Computed values

compound  space group  case  observed  method  remark  result
Al2 Cu1 Rh1  Fm$\bar{3}$m, #225  -  -  vdW-DF3-opt2  -  wavenumber of the lowest-lying optical phonon at the Brillouin zone centre (negative if imaginary) 131.7 cm⁻¹
ordered LiAuSe$_{0.5}$S$_{0.5}$  C2/m, #12  2 + 2 superlattice  -  TM  -  CBM effective mass 0.43 m₀
Ir1 Rh1 Zn2  Fm$\bar{3}$m, #225  -  -  r2SCAN  -  imaginary part of the dielectric constant due to interband transitions at 0.5 eV 26; imaginary part of the dielectric constant due to interband transitions at 0.75 eV 18; imaginary part of the dielectric constant due to interband transitions at 1 eV 9.0; imaginary part of the dielectric constant due to interband transitions at 1.25 eV 6.6; imaginary part of the dielectric constant due to interband transitions at 1.5 eV 6.4; imaginary part of the dielectric constant due to interband transitions at 2 eV 8.8
CsCu3O2  P-3m1  at 300 K  -  r2SCAN  -  κ$_{L}$ ∥ a (within one 100 nm grain) 1.5 W m⁻¹ K⁻¹; κ$_{L}$ ∥ b (within one 100 nm grain) 1.5 W m⁻¹ K⁻¹; κ$_{L}$ ∥ c (within one 100 nm grain) 0.41 W m⁻¹ K⁻¹
S4 Sc2 Sr1  Pnma, #62  small electron polaron  -  r2SCAN  no self-trapped carrier was found  stabilisation energy of the self-trapped state 0.00 eV
C1 In1 Ti1 V1  P6$_{3}$mc, #186  (11$\bar{2}$0) surface plane, 7.6 Å film  -  HSE06  doubtful: it includes the strain energy of another functional's geometry  surface energy γ 2.3 J/m²
brannerite-type MgV$_{2}$O$_{6}$  C2/m, #12  -  -  r2SCAN+rVV10  -  elastic tensor component C$_{11}$ 122 GPa; elastic tensor component C$_{12}$ 42.3 GPa; elastic tensor component C$_{13}$ 14.8 GPa; elastic tensor component C$_{22}$ 215 GPa; elastic tensor component C$_{23}$ 46.5 GPa; elastic tensor component C$_{33}$ 33.7 GPa
CdZn3Te4  P-43m  neutral Te vacancy, Te-rich  -  r2SCAN+rVV10  -  formation energy before geometry optimization 4.26 eV; Δμ$_{tot}$ 0.0 μ_B
amorphous Si-P-O (cation ratio Si:P = 82:18)  -  -  -  r2SCAN+rVV10  a learned potential made the glass; this method failed its lab check; its conductivities tend to be low  vibrational thermal conductivity at 600 K in the Allen–Feldman model 1.07 W m⁻¹ K⁻¹
monolayer WSSe (S side down) on Zr(10-10)  -  -  -  r2SCAN+rVV10  the sheet didn't stay whole  unrelaxed work of adhesion 1.99 J/m²; interfacial spacing 2.07 Å; work function Φ of the contact 3.91 eV; vacuum level with the sheet relative to that without it 0.197 eV
Zn2VN3  Cmc21  Al on Zn's site, in equilibrium with the phases into which the crystal would decompose  -  r2SCAN with HSE06 band edges  further charges may be stable  charge-state +1 formation energy (E$_{F}$ at the VB maximum) -1.49 eV; charge-state 0 formation energy (E$_{F}$ at the VB maximum) 0.81 eV
HgCdI4  P-4m2  -  -  r2SCAN+rVV10  -  energy above hull (E$_{hull}$) 17 meV/atom; cohesive energy 1.82 eV per atom; crystal density 5.61 g/cm³; spin-orbit-corrected formation energy per atom -0.497 eV per atom
Al1 Ge1 La1 Zn2  P4/nmm, #129  (0 0 1) surface plane, terminated by half a layer of Ge, with La beneath and, on the other side, terminated by half a layer of Ge, with 2 Zn beneath  -  r2SCAN  -  surface energy averaged over both terminations 1.26 J/m²; average tensile surface stress (τ$_{11}$ + τ$_{22}$)/2 1.9 N/m
C$_{14}$H$_{18}$N$_{2}$O  P$\bar{1}$, #2  -  -  r2SCAN+rVV10  -  energy above hull (E$_{hull}$) 147 meV/atom; cohesive energy 4.76 eV per atom; crystal density 1.31 g/cm³
AgAlS2  Amm2  -  AgAlS2 (chalcopyrite, I-42d): density = 3.94 g/cm³  r2SCAN  -  crystal density 3.908 g/cm³; average nearest-neighbor distance ⟨d$_{NN}$⟩ 2.302 Å; length of lattice vector a 8.037 Å; cell length b 7.651 Å; c-axis length 11.00 Å; average nearest-neighbor distance at the 4-coordinate Al site 2.315 Å
BaPtSi4  C2/m  -  -  r2SCAN  -  density of states at the Fermi level with spin-orbit coupling 0.16 per eV per atom
Hf2ZrPt9  P4/mmm  -  -  r2SCAN  -  imaginary part of the dielectric constant due to interband transitions at 3 eV 31; imaginary part of the dielectric constant due to interband transitions at 5 eV 9.9
O5 Sc2 Zr1  Cmcm, #63  -  -  r2SCAN  -  max. principal κ$_{L}$ (300 K, BTE, r2SCAN) 14.49 W m⁻¹ K⁻¹
Nb1 Si4 Ti2 W1  Pmm2, #25  -  -  HISS  -  calculated E$_{g}$ 0.0 eV
Sc6O4Se5  C2/m  -  -  r2SCAN+rVV10  -  crystal density 4.65 g/cm³; formation energy with respect to competing phases 43 meV/atom; cohesive energy 6.14 eV per atom
S8 Ti1 W2  P$\bar{3}$m1, #164  -  -  rev-vdW-DF2  doubtful: the gap is so narrow that the bands may be inverted  hole effective mass m$_{h}$* harmonically averaged over directions 0.706 m₀
C12 Fe8 La21 Sn7  Fm$\bar{3}$m, #225  -  -  r2SCAN  -  density of states at the Fermi level with spin-orbit coupling 0.36 per eV per atom
La1 Ni1 O4 Sr1  I4mm, #107  -  -  HSE12  -  max. atomic spin moment m$_{s}$ 1.262 μ_B
zinc-blende MgO  -  -  MgO (Fm-3m): bulk modulus = 163 GPa (300 K, adiabatic)  r2SCAN  -  bulk elastic modulus 126 GPa